Formula, Symmetry, System, Theory, Result
CuPd6Co, No. 225, -, r2SCAN, magnetic moment on the cobalt atom 2.29 μ_B; magnetic moment on the palladium atom 0.30 μ_B
Ta3CrSr4O12, No. 229, -, r2SCAN+U, electric field gradient Vzz at Sr -2.08 ×10²¹ V/m²; (Vxx − Vyy)/Vzz at the Sr site 0.00; abs(CQ) for Sr 15.4 MHz; position of the highest-frequency peak in the strontium NQR spectrum 2.56 MHz; electric field gradient Vzz at Cr 0.00 ×10²¹ V/m²; electric field gradient Vzz at Ta -1.78 ×10²¹ V/m²
LuAu5, F-43m, -, r2SCAN, D(E) averaged from about 0.2 eV below to about 0.2 eV above EF 0.517 states/eV per atom; shear modulus (VRH average) 25.25 GPa; VRH Young's modulus 71.35 GPa; C11 164.1 GPa; C12 123.0 GPa; C44 28.99 GPa
Al2Li2Se3Te, No. 5, -, r2SCAN, static dielectric constant ε0 7.3
V3O4F2, No. 7, -, r2SCAN+U shifted to the HSE06 gap, calculated absorption threshold measured from the band-gap energy 0.11 eV; lowest photon energy with direct absorption coefficient α_dir ≥ 10 μm⁻¹ 1.92 eV; optical absorption coefficient for vertical transitions at a wavelength of 589 nm 25 per μm; ideal solar cell efficiency for a 0.5 μm thick absorber with direct absorption only 24.4 %
hexagonal GeSb2Te4, R-3m, 121Sb Mössbauer spectrum, r2SCAN+rVV10, antimony isomer shift referenced to InSb -6.03 mm/s
CuNi2Ta, No. 47, -, r2SCAN, atomic volume 12.5 Å³/atom
CoRbSeCl6, No. 1, -, r2SCAN+U+rVV10 shifted to the HSE06 gap, calculated absorption threshold measured from the band-gap energy 0.12 eV; lowest photon energy with direct absorption coefficient α_dir ≥ 10 μm⁻¹ 1.74 eV; ideal solar cell efficiency for a 0.5 μm thick absorber with direct absorption only 18.3 %
Mg3Pd4Ga2, P-3m1, -, r2SCAN, C11 189 GPa; C12 99.5 GPa; C13 64.9 GPa; C33 185 GPa; C44 29.4 GPa; C14 -31.8 GPa
SnSr2BaO, No. 123, -, r2SCAN, lattice parameter a 5.224 angstrom; unit-cell parameter c 5.356 angstrom; theoretical density 5.081 g/cm³; mean nearest-neighbour (NN) spacing 2.842 angstrom; avg. distance from Sr to its 2 NNs 2.612 angstrom
La4NiAu3, Pmm2, -, r2SCAN, optical reflectivity R at 450 nm 48 %; optical reflectivity R at 550 nm 56 %; optical reflectivity R at 633 nm 60 %; optical reflectivity R at 650 nm 61 %
MgTiO4B, No. 14, -, r2SCAN+U, 3d orbital population per Ti atom (occupied states) 2.1; occupied Ti 3d band centre relative to the VBM -3.10 eV; 2p orbital population per B atom (occupied states) 1.0; occupied B 2p band centre relative to the VBM -6.82 eV; 2p orbital population per O atom (occupied states) 5.1; occupied O 2p band centre relative to the VBM -5.06 eV